compound & space group & system & experimental value & method & computed VBM–CBM gap [eV] \\
\hline
HfTiVSe6 & Cm & ε_[010] = +1.5%, uniaxial & - & BEEF-vdW & 0.00 \\
NiSi & C2/m & - & NiSi (Pnma): band gap 0 eV (metallic, no gap) & HSE06 & 0.00 \\
Y3ScO & Pm-3m & - & - & HSE06 & 0.00 \\
Rb5AuO2Te & P4/mmm & fixed K5AuO2Te cell & - & HSEsol & 2.31 \\